We ran HSE06 on rhombohedral cesium nonachlorodithallate(III) (space group No. 167) and found that its calculated E_gap is 3.38 eV. We ran r²SCAN on PbGeTe6 (space group P4/mmm) (+2.4% biaxial strain in the (110) plane) and found that its DOS within ~0.2 eV of EF is 0.386 states/eV per atom and its direction-averaged in-plane stress σip (positive for tension) is 1.330 GPa. We ran r²SCAN on tetragonal PaPd5Hg2 (space group No. 123) and found that its elastic shear modulus is 23 GPa and its Young's modulus E is 65 GPa. When ZnBeO2 (space group Pmc21) is calculated with G0W0 from r²SCAN (with r²SCAN's spin-orbit coupling added), the minimum vertical band gap from one-shot GW with spin-orbit coupling is 5.29 eV and the lowest direct bandgap relative to the fundamental bandgap (one-shot GW with spin-orbit interaction) is 0.00 eV. We ran optB88-vdW on hexagonal YWB4 (space group No. 191) (remark: doubtful: it includes the strain energy of another functional's geometry) and found that its formation enthalpy is -0.47 eV/atom. When tetragonal CaSnO2S (space group No. 99) is calculated with r²SCAN shifted to the HSE06 gap, the calculated offset of the absorption onset above the band gap is 0.56 eV, the threshold energy for direct absorption of 10 per micrometer is 4.29 eV, the coefficient of direct absorption for 589 nm light is 0.81 per μm and the photovoltaic efficiency limit of a 0.5 μm film from direct optical transitions is 15.5 %. When monoclinic KV5Se8 (space group No. 8) is calculated with r²SCAN, the root-mean-square displacement of K along one axis at 298 K is 0.179 Å, the root-mean-square displacement of V along one axis at 298 K is 0.091 Å and the root-mean-square displacement of Se along one axis at 298 K is 0.088 Å. When orthorhombic Pd4Pt5 (space group No. 71) is calculated with r²SCAN, the Pd–Pd nearest-neighbor distance is 2.76 Å and the Pt–Pt nearest-neighbor distance is 2.76 Å. We ran r²SCAN+rVV10 on melt-quenched amorphous SnO2-MgO-Ga2O3 (30.1 mol% MgO and 3.6 mol% Ga2O3, balance SnO2) (remark: a learned potential made the glass) and found that its mass density is 5.79 g/cm^3. We ran r²SCAN+rVV10 with HSE06 band edges on the Bi self-interstitial (Bi_{i}) in monoclinic LaBi3Se6 (space group No. 11) (remark: further charges may be stable) and found that its number of unpaired electrons (q = +3) is 0.00, its number of unpaired electrons (q = +2) is 1 and its number of unpaired electrons (q = +1) is 0.00. We ran r²SCAN+U on trigonal AcInPuO6 (space group No. 163) and found that its 5f orbital population per Ac atom (occupied states) is 0.4, its Ac 5f-band center vs. VBM (occupied states) is -2.20 eV, its 6d orbital population per Pu atom (occupied states) is 1.6, its Pu 6d-band center vs. VBM (occupied states) is -3.60 eV, its 5f orbital population per Pu atom (occupied states) is 4.7 and its Pu 5f-band center vs. VBM (occupied states) is -1.94 eV. We ran r²SCAN on cubic TiIr2Zn (space group No. 225) and found that its formation enthalpy is -0.80 eV/atom. We ran r²SCAN + spin-orbit coupling on Ni3FeTe4 (space group P-43m) and found that its Fe orbital moment for magnetization along the a axis is 0.087 μB and its orbital moment μL of Fe for b-axis magnetisation is 0.095 μB. We ran HSE06 on monoclinic TiSnSe2Te2 (space group No. 12) (remark: doubtful: it includes the strain energy of another functional's geometry) and found that its formation enthalpy is -0.58 eV/atom. When tetragonal Th2Tl (space group No. 140) is calculated with r²SCAN, the C11 is 108 GPa, the C12 is 57.9 GPa, the C13 is 53.3 GPa, the C33 is 93.3 GPa, the C44 is 36.3 GPa and the C66 is 23.0 GPa. When ScNb3(PO4)6 (space group R3) is calculated with r²SCAN (remark: signs depend on the cell's orientation), the d11 is -0.3 pC/N, the d14 is 1.1 pC/N, the d15 is 0.2 pC/N, the d22 is 0.5 pC/N, the d31 is 0.9 pC/N and the d33 is -1.9 pC/N.